{"formula": "potassium pentafluorotellurate(IV)", "sg": "Cm", "xc": "r2SCAN, static, by perturbation theory", "powder average of the second-order non-linear coefficient d at zero frequency [pm/V]": 0.38, "max. static d_eff (all polarizations parallel) [pm/V]": 0.63}